Calculated properties

Task: estimate the r2SCAN+rVV10 with HSE06 band edges result for a P substitutional on S in monoclinic germanium(II) sulfide (GeS) [P2$_{1}$/m, no. 11] (at the allowed chemical potentials that minimize its formation energy) (remark: The perfect crystal gains by a distortion that a defect or a carrier set off in another calculation, so it is probably unstable at 0 K, and these numbers are for the undistorted form).
Answer: ΔH$_{f}$ (E$_{F}$ = E$_{VBM}$ + E$_{g}$/2) 0.37 eV